DFT results

Formula  Symmetry  Functional  Result
Co<sub>5</sub>SiP<sub>2</sub>  P-3m1, #164  r2SCAN+rVV10  conventional cell volume (Z = 1) 89.52 Å³
MoSCl<sub>3</sub>  C2/c, #15  r2SCAN+U+rVV10  conventional cell volume 958.8 Å³; number of formula units Z 8
AlBNP  P3m1  PBEsol  conventional cell volume (Z = 1) 45.73 Å³
TiTaNb<sub>2</sub>  Fm-3m, #225  PBE  conventional cell volume 286.2 Å³; number of atoms in the cell 16; volume per atom 17.89 Å³
LiZnN  F-43m, #216  PBEsol  conventional cell volume 114.7 Å³; number of formula units Z 4; volume per atom 9.562 Å³
Ca2MgO3  P2/m  r²SCAN  conventional cell volume (Z = 10) 789.0 Å³
LaPd<sub>2</sub>In  P6<sub>3</sub>/mmc, #194  PBEsol  conventional cell volume 170.7 Å³; number of atoms in the cell 8
Zn2HgBiI3  Pm  r²SCAN  conventional cell volume 278.4 Å³; number of atoms in the cell 7
InAl<sub>3</sub>As<sub>2</sub>P<sub>2</sub>  P3m1, #156  PET-OMat-S (machine-learned potential)  conventional cell volume 188.1 Å³; number of formula units Z 1; volume per atom 23.52 Å³
SnHg2ZnTe4  R3m  LDA  conventional cell volume (hexagonal axes, 24 atoms) 837.1 Å³
SrAuAs  P-6m2, #187  HSE06  conventional cell volume (3 atoms) 75.27 Å³
LaNiIr<sub>4</sub>  Cmmm, #65  r²SCAN  conventional cell volume 204.5 Å³; number of formula units Z 2